{"formula": "La4SnTe2Se", "sg": "P2/m", "xc": "r²SCAN+rVV10", "per-atom electron population of the occupied Sn(5p) states": 3.0, "mean energy of the filled tin 5p states measured from the Fermi level [eV]": -1.49, "per-atom electron population of the occupied Te(5s) states": 1.6, "mean energy of the filled tellurium 5s states measured from the Fermi level [eV]": -12.01, "per-atom electron population of the occupied Te(5p) states": 4.4, "mean energy of the filled tellurium 5p states measured from the Fermi level [eV]": -3.74}
{"formula": "FrAg2F7", "sg": "C2/c", "xc": "r²SCAN", "per-atom electron population of the occupied Ag(4d) states": 8.9, "silver 4d band centre (filled states only, valence band top at zero) [eV]": -3.13, "per-atom electron population of the occupied F(2p) states": 5.6, "fluorine 2p band centre (filled states only, valence band top at zero) [eV]": -2.23}
{"formula": "NaCo(HCO2)3", "sg": "C2", "xc": "r²SCAN+U", "per-atom electron population of the occupied Co(3d) states": 7.2, "cobalt 3d band centre (filled states only, valence band top at zero) [eV]": -2.13, "per-atom electron population of the occupied H(1s) states": 0.8, "hydrogen 1s band centre (filled states only, valence band top at zero) [eV]": -5.80, "per-atom electron population of the occupied C(2p) states": 2.0, "carbon 2p band centre (filled states only, valence band top at zero) [eV]": -6.34}
{"formula": "Ti6FeZn2", "sg": "P-62m", "xc": "r²SCAN", "per-atom electron population of the occupied Ti(3d) states": 3.0, "mean energy of the filled titanium 3d states measured from the Fermi level [eV]": -1.28, "per-atom electron population of the occupied Fe(3d) states": 7.0, "mean energy of the filled iron 3d states measured from the Fermi level [eV]": -2.17, "per-atom electron population of the occupied Zn(3d) states": 9.9, "mean energy of the filled zinc 3d states measured from the Fermi level [eV]": -7.04}
{"formula": "Y(NO3)3", "sg": "P21/c", "xc": "r²SCAN+rVV10", "per-atom electron population of the occupied Y(4d) states": 1.1, "yttrium 4d band centre (filled states only, valence band top at zero) [eV]": -4.09, "per-atom electron population of the occupied N(2p) states": 1.8, "nitrogen 2p band centre (filled states only, valence band top at zero) [eV]": -7.54, "per-atom electron population of the occupied O(2p) states": 4.4, "oxygen 2p band centre (filled states only, valence band top at zero) [eV]": -2.99}
{"formula": "clerite (MnSb2S4)", "xc": "r²SCAN", "per-atom electron population of the occupied Mn(3d) states": 5.3, "manganese 3d band centre (filled states only, valence band top at zero) [eV]": -2.82, "per-atom electron population of the occupied Sb(5s) states": 1.8, "antimony 5s band centre (filled states only, valence band top at zero) [eV]": -8.72, "per-atom electron population of the occupied Sb(5p) states": 2.4, "per-atom electron population of the occupied S(3p) states": 4.7}
{"formula": "VRh6Ge (vanadium rhodium germanide)", "sg": "P4/mmm", "xc": "r²SCAN", "per-atom electron population of the occupied V(3d) states": 3.7, "mean energy of the filled vanadium 3d states measured from the Fermi level [eV]": -2.38, "per-atom electron population of the occupied Rh(4d) states": 8.2, "mean energy of the filled rhodium 4d states measured from the Fermi level [eV]": -3.00, "per-atom electron population of the occupied Ge(4s) states": 1.4, "mean energy of the filled germanium 4s states measured from the Fermi level [eV]": -9.31}
{"formula": "LaYAs2 (lanthanum yttrium arsenide)", "sg": "R-3m", "xc": "r²SCAN+rVV10", "per-atom electron population of the occupied As(4p) states": 4.0, "mean energy of the filled arsenic 4p states measured from the Fermi level [eV]": -1.90}
{"formula": "orthorhombic KCdF3", "xc": "r²SCAN", "per-atom electron population of the occupied K(3p) states": 6.0, "potassium 3p band centre (filled states only, valence band top at zero) [eV]": -10.43, "per-atom electron population of the occupied Cd(4d) states": 9.9, "cadmium 4d band centre (filled states only, valence band top at zero) [eV]": -5.10, "per-atom electron population of the occupied F(2p) states": 5.8, "fluorine 2p band centre (filled states only, valence band top at zero) [eV]": -1.87}
{"formula": "Mn(BF4)2", "sg": "Pnma", "xc": "r²SCAN+U", "per-atom electron population of the occupied Mn(3d) states": 5.1, "manganese 3d band centre (filled states only, valence band top at zero) [eV]": -0.82, "per-atom electron population of the occupied B(2p) states": 0.8, "boron 2p band centre (filled states only, valence band top at zero) [eV]": -5.89, "per-atom electron population of the occupied F(2p) states": 5.6, "fluorine 2p band centre (filled states only, valence band top at zero) [eV]": -3.58}
{"formula": "SrAu2O4 (strontium gold oxide)", "sg": "I41/a", "xc": "r²SCAN", "per-atom electron population of the occupied Au(5d) states": 8.8, "gold 5d band centre (filled states only, valence band top at zero) [eV]": -3.89, "per-atom electron population of the occupied O(2p) states": 5.0, "oxygen 2p band centre (filled states only, valence band top at zero) [eV]": -2.84}
{"formula": "intermetallic ScV2Al20", "sg": "Fd-3m", "xc": "r²SCAN", "per-atom electron population of the occupied Sc(3d) states": 2.0, "mean energy of the filled scandium 3d states measured from the Fermi level [eV]": -2.48, "per-atom electron population of the occupied V(3d) states": 4.4, "mean energy of the filled vanadium 3d states measured from the Fermi level [eV]": -2.13, "per-atom electron population of the occupied Al(3p) states": 2.1, "mean energy of the filled aluminum 3p states measured from the Fermi level [eV]": -4.40}
{"formula": "intermetallic La4Pd2Sn5", "sg": "C2/m", "xc": "r²SCAN", "per-atom electron population of the occupied Sn(5s) states": 1.4, "mean energy of the filled tin 5s states measured from the Fermi level [eV]": -7.32, "per-atom electron population of the occupied Sn(5p) states": 2.7, "mean energy of the filled tin 5p states measured from the Fermi level [eV]": -2.22}
{"formula": "In2O(TeO3)2", "sg": "C2/c", "xc": "r²SCAN", "per-atom electron population of the occupied Te(5p) states": 1.9, "tellurium 5p band centre (filled states only, valence band top at zero) [eV]": -4.34, "per-atom electron population of the occupied O(2p) states": 4.9, "oxygen 2p band centre (filled states only, valence band top at zero) [eV]": -2.80}
{"formula": "intermetallic TiIrPtZn", "sg": "F-43m", "xc": "r²SCAN", "per-atom electron population of the occupied Zn(3d) states": 10, "mean energy of the filled zinc 3d states measured from the Fermi level [eV]": -7.73}
{"formula": "intermetallic Pd4InBi", "sg": "C2/m", "xc": "r²SCAN", "per-atom electron population of the occupied Pd(4d) states": 9.4, "mean energy of the filled palladium 4d states measured from the Fermi level [eV]": -2.59, "per-atom electron population of the occupied In(5s) states": 1.1, "mean energy of the filled indium 5s states measured from the Fermi level [eV]": -6.38, "per-atom electron population of the occupied In(5p) states": 2.0, "mean energy of the filled indium 5p states measured from the Fermi level [eV]": -3.53}